DFT results

crystal & space group & system & method & γ$_{el}$ [mJ/(mol K²)] & expt. \\
\hline
rhombohedral Co$_{2}$CuSi$_{2}$ & R3m & - & PBEsol+DMFT & 6.185 & - \\
rhombohedral Ni$_{3}$AuSb$_{8}$(0001) surface & R$\bar{3}$ & slab thickness = 3.6 Å & PBEsol+DMFT & 26.82 & - \\
Ba2TaNbO6 & Fm-3m & - & PBEsol+DMFT & 8.96 & - \\
tetragonal Ti$_{2}$Rh & I4/mmm & - & PBEsol+DMFT & 3.672 & Ti2Rh (phase not stated): Sommerfeld coefficient = 4.74 mJ/(mol K²) (low-temperature specific heat) \\
tetragonal Hf$_{4}$MoPd & P4/mmm & - & PBEsol+DMFT & 18.462 & - \\
rhombohedral VGaO$_{2}$ & R$\bar{3}$m & - & PBEsol+DMFT & 12.944 & - \\
Co2Zn2Ge & P-3m1 & - & PBEsol+DMFT & 8.090 & - \\
trigonal Co$_{6}$PtGe$_{4}$ & P3m1 & (0001) in-plane biaxial strain of +3% & PBEsol+DMFT & 69.33 & - \\
monoclinic TaPd$_{7}$ & C2/m & - & PBEsol+DMFT & 9.480 & - \\
rhombohedral Pd$_{2}$AuSi$_{4}$(11$\bar{2}$0) surface & R$\bar{3}$m & slab thickness = 9.7 Å & PBEsol+DMFT & 5.929 & - \\
CoPd3 & R-3m & - & PBEsol+DMFT & 98.92 & - \\
gamma-trititanium pentoxide (Ti3O5) & - & uniaxial strain ε = -3.6% along [100] & PBEsol+DMFT & 17.656 & - \\